Computed values

According to HSE06 hybrid DFT, interstitial Zn in CdZn4Se5 (space group R3m) (remark: further charges may be stable) has a transition level above valence band (+2/+1) of 1.83 eV, a transition level below conduction band (+2/+1) of 0.07 eV, a transition level above valence band (+1/0) of 1.89 eV and a transition level below conduction band (+1/0) of 0.02 eV.
At the DD-RSH-CAM level, a Se-on-Zn antisite in Zn$_5$SeS$_4$ (space group I$\bar{4}$m2) (Wyck. 4e, frac. coords [0, 0, 0.2]) shows a transition level above valence band (-1/-2) of 2.67 eV and a transition level below conduction band (-1/-2) of 1.03 eV.
According to HSE06 hybrid DFT, interstitial H in Cd4ZnSe5 (space group R3m) (remark: further charges may be stable) has a transition level above valence band (+1/-1) of 1.47 eV and a transition level below conduction band (+1/-1) of 0.10 eV.
At the DD-RSH-CAM level, a substitutional Ta impurity at the Mo site in 3R-MoSe$_2$ shows a transition level above valence band (0/-1) of 0.08 eV and a transition level below conduction band (0/-1) of 1.29 eV.